{"compound": "monoclinic ordered Sc₂Se₂.₅S₀.₅", "space_group": "C2/m", "method": "DFT-r2SCAN", "single-crystal elastic constant C46 [GPa]": -5.4}
{"compound": "monoclinic Cr₂Rh₃Ir₄", "space_group": "C2/m", "method": "DFT-r2SCAN", "single-crystal elastic constant C46 [GPa]": -1.7}
{"compound": "Sc4Ir3Pt", "space_group": "P4/mmm", "method": "DFT-r2SCAN", "single-crystal elastic constant C11 [GPa]": 268, "single-crystal elastic constant C12 [GPa]": 102, "single-crystal elastic constant C13 [GPa]": 143, "single-crystal elastic constant C33 [GPa]": 234, "single-crystal elastic constant C44 [GPa]": 79.7, "single-crystal elastic constant C66 [GPa]": 73.3}
{"compound": "rhombohedral Ba₆AgAu₂N", "space_group": "R3", "method": "DFT-r2SCAN", "single-crystal elastic constant C11 [GPa]": 34.0, "single-crystal elastic constant C12 [GPa]": 19.0, "single-crystal elastic constant C13 [GPa]": 16.8, "single-crystal elastic constant C33 [GPa]": 32.3, "single-crystal elastic constant C44 [GPa]": 8.6, "single-crystal elastic constant C14 [GPa]": -0.7}
{"compound": "rhombohedral Tm₃Pt₄", "space_group": "R3̄", "method": "DFT-r2SCAN", "single-crystal elastic constant C11 [GPa]": 168, "single-crystal elastic constant C12 [GPa]": 114, "single-crystal elastic constant C13 [GPa]": 103, "single-crystal elastic constant C33 [GPa]": 222, "single-crystal elastic constant C44 [GPa]": 36.6, "single-crystal elastic constant C14 [GPa]": 2.2}
{"compound": "triclinic C₈H₁₆N₂O₁₂Se₂V₂", "space_group": "P1̄", "method": "r²SCAN+rVV10", "single-crystal elastic constant C44 [GPa]": 7.3, "single-crystal elastic constant C55 [GPa]": 13.1, "single-crystal elastic constant C66 [GPa]": 11.4, "single-crystal elastic constant C14 [GPa]": 5.8, "single-crystal elastic constant C15 [GPa]": -6.3, "single-crystal elastic constant C16 [GPa]": -7.9}
{"compound": "rhombohedral YZr₃Fe₈", "space_group": "R3m", "method": "DFT-r2SCAN", "single-crystal elastic constant C11 [GPa]": 232, "single-crystal elastic constant C12 [GPa]": 75.5, "single-crystal elastic constant C13 [GPa]": 68.8, "single-crystal elastic constant C33 [GPa]": 237, "single-crystal elastic constant C44 [GPa]": 71.3, "single-crystal elastic constant C14 [GPa]": -9.3}
{"compound": "orthorhombic SrAg₂", "space_group": "Imma", "method": "DFT-r2SCAN", "single-crystal elastic constant C11 [GPa]": 80.9, "single-crystal elastic constant C12 [GPa]": 26.0, "single-crystal elastic constant C13 [GPa]": 48.6, "single-crystal elastic constant C22 [GPa]": 63.9, "single-crystal elastic constant C23 [GPa]": 28.2, "single-crystal elastic constant C33 [GPa]": 76.8}
{"compound": "tetragonal Hf₈Pd₃In", "space_group": "P4/mmm", "method": "DFT-r2SCAN", "single-crystal elastic constant C11 [GPa]": 216, "single-crystal elastic constant C12 [GPa]": 78.9, "single-crystal elastic constant C13 [GPa]": 117, "single-crystal elastic constant C33 [GPa]": 140, "single-crystal elastic constant C44 [GPa]": 76.6, "single-crystal elastic constant C66 [GPa]": 59.2}
{"compound": "orthorhombic YNiIr₂B₂", "space_group": "Cmmm", "method": "DFT-r2SCAN", "single-crystal elastic constant C44 [GPa]": 128, "single-crystal elastic constant C55 [GPa]": 135, "single-crystal elastic constant C66 [GPa]": 155}
{"compound": "rhombohedral ScIn₃S₆", "space_group": "R3", "method": "DFT-r2SCAN", "single-crystal elastic constant C15 [GPa]": -3.7}
{"compound": "trigonal Mg₂B", "space_group": "P3̄m1", "method": "DFT-r2SCAN", "single-crystal elastic constant C11 [GPa]": 192, "single-crystal elastic constant C12 [GPa]": 36.4, "single-crystal elastic constant C13 [GPa]": 17.7, "single-crystal elastic constant C33 [GPa]": 116, "single-crystal elastic constant C44 [GPa]": 22.8, "single-crystal elastic constant C14 [GPa]": -6.7}
{"compound": "triclinic Sr₂AgZnF₈", "space_group": "P1̄", "method": "DFT-r2SCAN", "single-crystal elastic constant C44 [GPa]": 32.0, "single-crystal elastic constant C55 [GPa]": 31.7, "single-crystal elastic constant C66 [GPa]": 29.8, "single-crystal elastic constant C14 [GPa]": -5.1, "single-crystal elastic constant C15 [GPa]": -0.4, "single-crystal elastic constant C16 [GPa]": -4.3}
{"compound": "orthorhombic RuBrF₃", "space_group": "Cmmm", "method": "r²SCAN+rVV10", "single-crystal elastic constant C44 [GPa]": 14.1, "single-crystal elastic constant C55 [GPa]": 10.6, "single-crystal elastic constant C66 [GPa]": 10.6}
{"compound": "monoclinic NdCrOS₂", "space_group": "C2/m", "method": "DFT-r2SCAN", "single-crystal elastic constant C46 [GPa]": -1.5}
{"compound": "CaCuScS3", "space_group": "P21/m", "method": "DFT-r2SCAN", "single-crystal elastic constant C11 [GPa]": 94.0, "single-crystal elastic constant C12 [GPa]": 36.2, "single-crystal elastic constant C13 [GPa]": 55.9, "single-crystal elastic constant C22 [GPa]": 156, "single-crystal elastic constant C23 [GPa]": 38.4, "single-crystal elastic constant C33 [GPa]": 111}